Calculated properties

D022 TaNi3 (I4/mmm) by anisotropic Eliashberg theory in r2SCAN => superconducting temperature by anisotropic Eliashberg theory in r2SCAN 0.0 K